Computed values

Sr$_{2}$Pd$_{4}$Ge$_{3}$Si (P$\bar{4}$m2); r²SCAN; Bader partial charge averaged over Sr sites: 1.41 e; Bader partial charge averaged over Pd sites: -0.74 e; Bader partial charge averaged over Ge sites: -0.02 e; Bader partial charge averaged over Si sites: 0.20 e